DFT results

* tungsten trioxide (WO3) [P31m, no. 157]: a learned potential, harmonic, on a structure that the potential relaxed and DFT didn't wavenumber of the lowest-lying q = 0 optical phonon computed with an ML potential (negative for an unstable mode) 92 1/cm, ML-potential frequency of the top Gamma-point phonon excluding the LO shift 1015 1/cm, phonon ω_min over cell-doubling q (ML potential, < 0 if imaginary) -33 1/cm, frequency of the most unstable phonon mode with a machine-learned interatomic potential (negative, or 0 if all modes are stable) -33 1/cm, highest phonon wavenumber calculated with a machine-learning force field 1065 1/cm